Calculated properties

Within dielectric-dependent PBE0, an a-Al0.7B0.3O0.91N0.39/GaN gate stack (remark: a learned potential made the glass) is found to have a calculated insulator gap of 6.431 eV.

Within dielectric-dependent PBE0, an a-SiZrO4/Si gate stack (remark: a learned potential made the glass; this method failed its lab check) is found to have a calculated insulator gap of 7.309 eV.